Calculated properties

Compound  Symmetry  Functional  Unit-cell volume (6 atoms) [Å³]
BaAu5  P6/mmm  SevenNet-l3i5 (machine-learned potential)  141.6